DFT results

| formula | symmetry | theory | resistivity times mean free path along worst axis [×10⁻¹⁶ Ω m²] |
|---|---|---|---|
| LaMnCoGe2 | I-4m2 | r2SCAN | 242 |
| BaGa2AlGe | Imm2 | r2SCAN | 57.4 |